crystal & symmetry & functional & result \\
\hline
Ba2SrMg9 & R-3m & r²SCAN & main component V$_{zz}$ of the EFG tensor at Ba -3.16 ×10²¹ V/m²; quadrupole asymmetry parameter for barium 0.00; modulus of the barium nuclear quadrupole coupling e²Qq/h 18.0 MHz; highest ν$_{NQR}$(Ba) 9.01 MHz; main component V$_{zz}$ of the EFG tensor at Sr 1.70 ×10²¹ V/m²; quadrupole asymmetry parameter for strontium 0.00 \\
ZnZr$_2$Se$_4$ & #227 & r²SCAN & main component V$_{zz}$ of the EFG tensor at Zn 0.00 ×10²¹ V/m²; main component V$_{zz}$ of the EFG tensor at Zr 2.33 ×10²¹ V/m²; quadrupole asymmetry parameter for zirconium 0.00; modulus of the zirconium nuclear quadrupole coupling e²Qq/h 9.91 MHz; highest ν$_{NQR}$(Zr) 2.97 MHz; main component V$_{zz}$ of the EFG tensor at Se 9.39 ×10²¹ V/m² \\
Ce$_2$AsON & #156 & r²SCAN & main component V$_{zz}$ of the EFG tensor at As -1.45 ×10²¹ V/m²; quadrupole asymmetry parameter for arsenic 0.00; modulus of the arsenic nuclear quadrupole coupling e²Qq/h 10.9 MHz; highest ν$_{NQR}$(As) 5.45 MHz; main component V$_{zz}$ of the EFG tensor at O -0.90 ×10²¹ V/m²; quadrupole asymmetry parameter for oxygen 0.00 \\
ordered Cs$_{0.5}$K$_{0.375}$Na$_{0.125}$Br & #166 & r²SCAN+rVV10 & main component V$_{zz}$ of the EFG tensor at K 0.80 ×10²¹ V/m²; quadrupole asymmetry parameter for potassium 0.39; modulus of the potassium nuclear quadrupole coupling e²Qq/h 1.16 MHz; highest ν$_{NQR}$(K) 0.595 MHz; main component V$_{zz}$ of the EFG tensor at Na 0.153 ×10²¹ V/m²; quadrupole asymmetry parameter for sodium 0.00 \\
Sr$_2$RhPt$_3$In$_4$ & #115 & r²SCAN & main component V$_{zz}$ of the EFG tensor at Sr 1.56 ×10²¹ V/m²; quadrupole asymmetry parameter for strontium 0.10; modulus of the strontium nuclear quadrupole coupling e²Qq/h 11.5 MHz; highest ν$_{NQR}$(Sr) 1.92 MHz; quadrupole asymmetry parameter for rhodium 0.00 \\
Ni$_2$Pd$_5$Au$_2$ & #2 & r²SCAN & main component V$_{zz}$ of the EFG tensor at Ni -1.43 ×10²¹ V/m²; modulus of the nickel nuclear quadrupole coupling e²Qq/h 5.60 MHz; highest ν$_{NQR}$(Ni) 3.11 MHz \\
HfZr$_2$TiO & #123 & r²SCAN & main component V$_{zz}$ of the EFG tensor at O -0.87 ×10²¹ V/m²; quadrupole asymmetry parameter for oxygen 0.00; modulus of the oxygen nuclear quadrupole coupling e²Qq/h 0.541 MHz; highest ν$_{NQR}$(O) 0.162 MHz \\
Y$_8$CAs$_3$Se$_4$ & #166 & r²SCAN & main component V$_{zz}$ of the EFG tensor at C 0.24 ×10²¹ V/m²; quadrupole asymmetry parameter for carbon 0.00; main component V$_{zz}$ of the EFG tensor at As -1.22 ×10²¹ V/m²; quadrupole asymmetry parameter for arsenic 0.51; modulus of the arsenic nuclear quadrupole coupling e²Qq/h 9.19 MHz; highest ν$_{NQR}$(As) 4.79 MHz \\
Ti$_2$Ta$_4$Nb$_5$ & #2 & r²SCAN & main component V$_{zz}$ of the EFG tensor at Ti -1.40 ×10²¹ V/m²; quadrupole asymmetry parameter for titanium 0.76; modulus of the titanium nuclear quadrupole coupling e²Qq/h 8.38 MHz; highest ν$_{NQR}$(Ti) 1.69 MHz \\
C12H24N2O2 & P21/c & r²SCAN+rVV10 & main component V$_{zz}$ of the EFG tensor at O 15.5 ×10²¹ V/m²; quadrupole asymmetry parameter for oxygen 0.91; modulus of the oxygen nuclear quadrupole coupling e²Qq/h 9.57 MHz; highest ν$_{NQR}$(O) 2.57 MHz; main component V$_{zz}$ of the EFG tensor at N -8.75 ×10²¹ V/m²; quadrupole asymmetry parameter for nitrogen 0.28 \\
Sc$_4$AuZnC$_2$ & #187 & r²SCAN & main component V$_{zz}$ of the EFG tensor at Zn -4.80 ×10²¹ V/m²; quadrupole asymmetry parameter for zinc 0.00; modulus of the zinc nuclear quadrupole coupling e²Qq/h 14.2 MHz; highest ν$_{NQR}$(Zn) 4.25 MHz; main component V$_{zz}$ of the EFG tensor at C 0.64 ×10²¹ V/m²; quadrupole asymmetry parameter for carbon 0.00 \\
β-Mn-type Mo$_3$Al$_2$C & - & r²SCAN & main component V$_{zz}$ of the EFG tensor at Mo -12.7 ×10²¹ V/m²; quadrupole asymmetry parameter for molybdenum 0.87; modulus of the molybdenum nuclear quadrupole coupling e²Qq/h 6.75 MHz; highest ν$_{NQR}$(Mo) 1.82 MHz; main component V$_{zz}$ of the EFG tensor at Al -0.79 ×10²¹ V/m²; quadrupole asymmetry parameter for aluminum 0.00 \\
BaY$_4$S$_6$ & #63 & r²SCAN & main component V$_{zz}$ of the EFG tensor at Ba 7.87 ×10²¹ V/m²; quadrupole asymmetry parameter for barium 0.22; modulus of the barium nuclear quadrupole coupling e²Qq/h 44.9 MHz; highest ν$_{NQR}$(Ba) 22.6 MHz \\
Sr$_2$PdAl$_3$ & #194 & r²SCAN & main component V$_{zz}$ of the EFG tensor at Sr 3.70 ×10²¹ V/m²; quadrupole asymmetry parameter for strontium 0.00; modulus of the strontium nuclear quadrupole coupling e²Qq/h 27.3 MHz; highest ν$_{NQR}$(Sr) 4.55 MHz; main component V$_{zz}$ of the EFG tensor at Pd -1.53 ×10²¹ V/m²; quadrupole asymmetry parameter for palladium 0.00 \\
MgPd$_6$In$_3$ & #11 & r²SCAN & main component V$_{zz}$ of the EFG tensor at Mg 0.41 ×10²¹ V/m²; quadrupole asymmetry parameter for magnesium 0.63; modulus of the magnesium nuclear quadrupole coupling e²Qq/h 1.95 MHz; highest ν$_{NQR}$(Mg) 0.549 MHz \\
KScGeS$_4$ & #11 & r²SCAN+rVV10 & main component V$_{zz}$ of the EFG tensor at K -0.93 ×10²¹ V/m²; quadrupole asymmetry parameter for potassium 0.87; modulus of the potassium nuclear quadrupole coupling e²Qq/h 1.35 MHz; highest ν$_{NQR}$(K) 0.757 MHz; main component V$_{zz}$ of the EFG tensor at Sc -3.32 ×10²¹ V/m²; quadrupole asymmetry parameter for scandium 0.81 \\
ordered Na$_{1.5}$Li$_{1.5}$VF$_6$ & #167 & r²SCAN+U & main component V$_{zz}$ of the EFG tensor at Li -0.033 ×10²¹ V/m²; quadrupole asymmetry parameter for lithium 0.29; modulus of the lithium nuclear quadrupole coupling e²Qq/h 0.031 MHz; highest ν$_{NQR}$(Li) 0.016 MHz \\
YScTa$_2$Ge$_2$ & #99 & r²SCAN & main component V$_{zz}$ of the EFG tensor at Y -5.47 ×10²¹ V/m²; quadrupole asymmetry parameter for yttrium 0.00; main component V$_{zz}$ of the EFG tensor at Sc -1.95 ×10²¹ V/m²; quadrupole asymmetry parameter for scandium 0.00; modulus of the scandium nuclear quadrupole coupling e²Qq/h 10.4 MHz; highest ν$_{NQR}$(Sc) 2.22 MHz \\
MnHfF$_6$ & #12 & r²SCAN+U+rVV10 & main component V$_{zz}$ of the EFG tensor at Mn 4.05 ×10²¹ V/m²; quadrupole asymmetry parameter for manganese 0.34; modulus of the manganese nuclear quadrupole coupling e²Qq/h 32.3 MHz; highest ν$_{NQR}$(Mn) 9.49 MHz; main component V$_{zz}$ of the EFG tensor at Hf 20.5 ×10²¹ V/m²; quadrupole asymmetry parameter for hafnium 0.87 \\
NaLa$_2$InS$_5$ & #36 & r²SCAN & main component V$_{zz}$ of the EFG tensor at Na 0.095 ×10²¹ V/m²; quadrupole asymmetry parameter for sodium 0.57; modulus of the sodium nuclear quadrupole coupling e²Qq/h 0.238 MHz; highest ν$_{NQR}$(Na) 0.126 MHz; main component V$_{zz}$ of the EFG tensor at In 9.64 ×10²¹ V/m²; quadrupole asymmetry parameter for indium 0.34 \\
AmNbO$_4$ & #13 & r²SCAN & main component V$_{zz}$ of the EFG tensor at Nb -10.5 ×10²¹ V/m²; quadrupole asymmetry parameter for niobium 0.21; modulus of the niobium nuclear quadrupole coupling e²Qq/h 81.1 MHz; highest ν$_{NQR}$(Nb) 13.5 MHz \\
Rh$_2$CuIn & #123 & r²SCAN & main component V$_{zz}$ of the EFG tensor at Rh 1.11 ×10²¹ V/m²; quadrupole asymmetry parameter for rhodium 0.00; main component V$_{zz}$ of the EFG tensor at Cu 2.21 ×10²¹ V/m²; quadrupole asymmetry parameter for copper 0.00; modulus of the copper nuclear quadrupole coupling e²Qq/h 11.7 MHz; highest ν$_{NQR}$(Cu) 5.87 MHz \\
CaNi$_2$Sb & #166 & r²SCAN & main component V$_{zz}$ of the EFG tensor at Ca -3.14 ×10²¹ V/m²; quadrupole asymmetry parameter for calcium 0.00; modulus of the calcium nuclear quadrupole coupling e²Qq/h 3.10 MHz; highest ν$_{NQR}$(Ca) 0.664 MHz; main component V$_{zz}$ of the EFG tensor at Ni 2.84 ×10²¹ V/m²; quadrupole asymmetry parameter for nickel 0.00 \\
NaIrCl4 & C2/m & r²SCAN+rVV10 & main component V$_{zz}$ of the EFG tensor at Na 1.18 ×10²¹ V/m²; quadrupole asymmetry parameter for sodium 0.73; modulus of the sodium nuclear quadrupole coupling e²Qq/h 2.97 MHz; highest ν$_{NQR}$(Na) 1.61 MHz \\